Calculations on C₈H₁₂N₆O₄ in P2₁/c, No. 14 with r2SCAN+rVV10 yield a conventional cell volume of 555.0 Å³ and a number of formula units Z of 2. With HSE06, we obtain for praseodymium borate in P1̄, No. 2 a conventional cell volume (20 atoms) of 255.0 Å³. With mBEEF, we obtain for CuAu-type copper gallium sulfide a conventional cell volume (Z = 1) of 74.57 Å³. With PBEsol, we obtain for Hf3ZrS8 in Amm2 a conventional cell volume (24 atoms) of 473.9 Å³ and a volume per atom of 19.75 Å³. With PET-OMat-S (machine-learned potential), we obtain for copper hafnium arsenide (CuHf₂As₃) in P4̄m2, No. 115 a conventional cell volume (6 atoms) of 110.0 Å³. Calculations on Zr2NiSi2 in Immm with HSE06 yield a conventional cell volume of 158.5 Å³ and a number of atoms in the cell of 10. Calculations on SnAg₂TeSe₂ in Cmc2₁, No. 36 with r2SCAN+rVV10 yield a conventional cell volume (24 atoms) of 699.8 Å³. With r2SCAN+D3(BJ), we obtain for ZrTi2Nb2N5 in I4mm a conventional cell volume (Z = 2) of 209.3 Å³. Calculations on gallium indium nitride (GaIn₂N₃) in P3m1, No. 156 with PET-MAD-S 1.6 (machine-learned potential) yield a conventional cell volume of 169.9 Å³, a number of formula units Z of 2 and a volume per atom of 14.16 Å³. With M06-SX, we obtain for hafnium nitride (Hf₄N) in Pm3̄m, No. 221 a conventional cell volume of 91.14 Å³ and a number of formula units Z of 1. With PBEsol, we obtain for cesium magnesium gold selenide (CsMgAuSe₂) in Cmme, No. 67 a conventional cell volume of 576.3 Å³ and a number of formula units Z of 4. Calculations on Al₂C₃N₆ in R3̄c, No. 167 with HSE06+D3 yield a conventional cell volume (hexagonal axes) of 688.4 Å³ and a number of atoms in the cell of 66.